Calculations on CaIn$_2$O$_4$ (#62) with r²SCAN yield a total magnetic moment of 0.00 μB/formula unit. With r²SCAN, we obtain for Li$_5$Pd$_4$Pt (#187) a magnetic moment per formula unit of 0.00 μB. With r²SCAN, we obtain for HfGeO4 (P2/c) a magnetic moment per formula unit of 0.00 μB. Calculations on VS (#59) with r²SCAN+rVV10 yield a magnetic moment per formula unit of 0.00 μB. Calculations on CaMgAlPN4 (Pc) with r²SCAN yield a magnetic moment of 0.00 μB/formula unit. Calculations on Pt$_6$Be$_2$Al$_7$ (#148) with r²SCAN yield a magnetic moment of 0.00 μB per formula unit. Calculations on Cs$_2$KBiCl$_6$ (#148) with r²SCAN+rVV10 yield a total magnetic moment of 0.00 μB per formula unit. With r²SCAN, we obtain for LuNi$_4$As$_2$ (#136) a total magnetic moment per formula unit of 0.00 μB. Calculations on W$_7$MoTe$_{16}$ (#6) with HSE yield a net moment of 0.00 μB/formula unit. Calculations on Fe$_5$Al$_2$ (#166) with GGA-PBEsol yield a magnetic moment of 10.03 μB per formula unit. With r²SCAN, we obtain for Na$_3$Sr$_9$Ag$_2$ (#164) a total magnetic moment of 0.00 μB/formula unit. With r²SCAN, we obtain for AuGaZrO$_4$ (#8) a magnetic moment of 0.00 μB per formula unit. With HSE, we obtain for KNb$_3$O$_8$ (#11) a net moment of 0.00 μB per formula unit. Calculations on Mn$_4$FeCo$_2$ (#139) with r²SCAN yield a net magnetic moment per formula unit of 0.00 μB. Calculations on RuCo$_2$ (#164) with GGA-PBE (remark: not the ground state) yield a net magnetic moment per formula unit of 2.72 μB. Calculations on VCoB (Cmcm) with r²SCAN yield a total magnetic moment per formula unit of 1.75 μB. With r²SCAN, we obtain for A15 Mo3Ge (Pm-3n) a net moment of 0.00 μB per formula unit. With r²SCAN, we obtain for KCr$_3$O$_2$N$_2$ (#166) (remark: the magnetic order is undecided) a magnetic moment of 3.00 μB/formula unit. Calculations on ZnTa$_2$O$_6$ (#150) with r²SCAN yield a magnetic moment per formula unit of 0.00 μB. With HSE06+D3, we obtain for wurtzite-stannite Ag$_2$HgSnSe$_4$ a total magnetic moment of 0.00 μB per formula unit. Calculations on Na$_3$NiCo$_3$O$_8$ (#166) with r²SCAN+U yield a magnetic moment per formula unit of 0.00 μB. Calculations on FeS₃U (Cmcm) with r²SCAN (remark: doubtful: it relaxed to a cell whose proportions differ from the given one's by over 8%; another spin order may be lower) yield a net magnetic moment of 5.98 μB/formula unit. With r²SCAN+rVV10, we obtain for ZrB$_{12}$ (#225) a magnetic moment per formula unit of 0.00 μB. With r²SCAN+rVV10, we obtain for Sr$_2$NbO$_4$ (#139) a total spin moment per formula unit of 0.00 μB. With r²SCAN, we obtain for Sr$_3$MgNb$_2$O$_9$ (#165) a magnetic moment of 0.00 μB/formula unit. Calculations on Fe$_7$Pt (#139) with optB86b-vdW (remark: another spin order may be lower) yield a net magnetic moment of 18.76 μB per formula unit. With r²SCAN+rVV10, we obtain for TlO(CH$_4$N$_2$)(CH$_4$PO$_3$N$_2$)(CH$_5$PO$_3$N$_2$)$_2$(OH)$_2$ (#1) (remark: the magnetic order is undecided) a net magnetic moment per formula unit of 2.00 μB. With r²SCAN, we obtain for Gd2S3-type Y$_2$O$_3$ a magnetic moment of 0.00 μB/formula unit. With r²SCAN, we obtain for Hf$_5$GaGe$_3$ (#193) a magnetic moment of 0.00 μB per formula unit. Calculations on Ga$_8$Te$_7$Se$_5$ (#1) with r²SCAN+rVV10 yield a total magnetic moment per formula unit of 0.00 μB. Calculations on YZrFeAl3 (R3m) with AM05 (remark: another spin order may be lower) yield a net moment per formula unit of 1.67 μB. Calculations on TlCuSe (#129) with r²SCAN yield a total magnetic moment of 0.00 μB per formula unit.